Computed values

calcium osmium arsenide (CaOs2As2) (I4/mmm)
functional: r²SCAN
resistivity at 300 K: 40.3 μΩ cm

double perovskite NbCoSr2O6 (Fm-3m), neutral oxygen self-interstitial, 40-atom simulation cell, with respect to the elemental phases
functional: BLYP
remark: doubtful: it includes the strain energy of another functional's geometry
defect formation energy: 2.55 eV